crystal & symmetry & method & unit cell volume [Å³] & number of formula units Z \\
\hline
NiZr$_6$Sb$_2$ & P-62m & DFT (r2SCAN) & 192.2 & 1 \\